{"formula": "cubic TaAg3S4", "sg": "P-43m", "xc": "harmonic phonons in HSE06 (as a correction to r²SCAN's)", "HSE06 vibrational entropy S_vib at 298 K [J/(mol K)]": 300.0, "heat capacity at 298 K in the harmonic approximation (HSE06) [J/(mol K)]": 183.2, "high-to-low edge ratio of the lowest-lying vibrational band gap with the HSE06 hybrid functional (1 for a gapless spectrum)": 1.34, "HSE06 highest zone-center phonon frequency without the non-analytical correction [cm^-1]": 413, "largest imaginary phonon frequency (HSE06, given as negative, 0 if none) [cm^-1]": 0, "minimum Γ-point optical mode frequency with the HSE06 hybrid functional (imaginary modes negative) [cm^-1]": 42}
{"formula": "Zr2FeNiSb2", "sg": "I-42d", "xc": "DFT-r2SCAN", "constant-volume heat capacity at 50 K [J/(mol K)]": 30.6, "constant-volume heat capacity at 100 K [J/(mol K)]": 87.0, "constant-volume heat capacity at 200 K [J/(mol K)]": 128.4, "constant-volume heat capacity at 298 K [J/(mol K)]": 139.8, "constant-volume heat capacity at 600 K [J/(mol K)]": 147.0, "constant-volume heat capacity at 1000 K [J/(mol K)]": 148.8}
{"formula": "orthorhombic Sc2YLa", "sg": "Cmmm", "xc": "DFT-r2SCAN", "E_hull [meV per atom]": 90, "cohesive energy of the solid [eV/atom]": 3.94, "density of states at the Fermi level [per eV per atom]": 1.28, "γ_band [mJ/(mol K²)]": 12.12, "D_calc [g/cm3]": 4.48}
{"formula": "monoclinic AgSe2O5", "sg": "C2/c", "xc": "r²SCAN+rVV10", "phonon entropy Sph(50 K) [J/(mol K)]": 24.8, "phonon entropy Sph(100 K) [J/(mol K)]": 64.0, "phonon entropy Sph(200 K) [J/(mol K)]": 134.4, "phonon entropy Sph(298 K) [J/(mol K)]": 191.2, "phonon entropy Sph(600 K) [J/(mol K)]": 311.2, "phonon entropy Sph(1000 K) [J/(mol K)]": 408.0}